Simulation summary

CoTa₃S₆ [No. 182] by r²SCAN => net magnetic moment μ 0.0 μB/atom
BaCa(O2)2 [P-1] by r²SCAN => net magnetic moment μ 0.0 μB/atom
C₄H₁₂CuN₂O₄ [No. 14], P = 2 GPa by DD-r²SCANH => net magnetic moment μ 0.0 μB/atom
Cs2UO2(NO3)4 [P21/c] by r²SCAN+rVV10 => net magnetic moment μ 0.0 μB/atom